crystal & space group & case & functional & result \\
\hline
Mg5AgIn4 & P4/mmm & (001) surface, ending in Mg over In, Mg, In, Mg and Ag and, on the other side, ending in In over Mg, In, Mg and Ag & DFT-r2SCAN & mean surface energy γ 0.77 J/m2; mean direction-averaged surface stress (tensile positive) 0.8 N/m \\
Pt2Al3 & No. 164 & (10-10)-oriented surface, top layer Al, then PtAl and, on the other side, top layer PtAl, then PtAl & DFT-r2SCAN & mean surface energy γ 1.62 J/m2; mean direction-averaged surface stress (tensile positive) 0.7 N/m \\
YFe4Al8 & No. 139 & (110)-oriented surface, top layer 2 Al, then 2 Al and 2 Fe and, on the other side, top layer YFe2, then 2 Al & DFT-r2SCAN & mean surface energy γ 2.02 J/m2; mean direction-averaged surface stress (tensile positive) 0.7 N/m \\
ScIr3Si7 & R-3c & (0001) surface, ending in Sc over 3 Si and, on the other side, ending in 3 Si over Ir3Si & DFT-r2SCAN & mean surface energy γ 1.82 J/m2; mean direction-averaged surface stress (tensile positive) 0.9 N/m \\
ordered Sn0.25Ge0.5Si0.25 & No. 122 & (101)-oriented surface, top layer Ge, then Sn and, on the other side, top layer Sn, then Ge & DFT-r2SCAN & mean surface energy γ 1.08 J/m2; bulk CBM minus lowest unoccupied surface-state energy 0.51 eV; mean direction-averaged surface stress (tensile positive) 2.4 N/m \\
Sc4AsS3 & No. 139 & (001)-oriented surface, top layer Sc2AsS, then Sc2S2 and, on the other side, top layer Sc2S2, then Sc2AsS & DFT-r2SCAN & mean surface energy γ 0.63 J/m2; mean direction-averaged surface stress (tensile positive) 2.0 N/m \\
TmNiC2 & No. 38 & (011)-oriented surface, top layer a half layer of Tm, then C and, on the other side, top layer a half layer of Tm, then Ni & DFT-r2SCAN & mean surface energy γ 2.29 J/m2; mean direction-averaged surface stress (tensile positive) 0.1 N/m \\
ordered Sc1.5Al0.5N & No. 194 & (10-11)-oriented surface, top layer Al (out of ScAlN), then Sc, ScN (out of ScAlN), Sc, N, AlN (out of ScAlN) and Sc and, on the other side, top layer Sc (out of ScAlN), then N, Al (out of ScAlN), Sc, Sc, ScN (out of ScAlN) and N & DFT-r2SCAN & mean surface energy γ 1.55 J/m2; mean direction-averaged surface stress (tensile positive) 1.8 N/m \\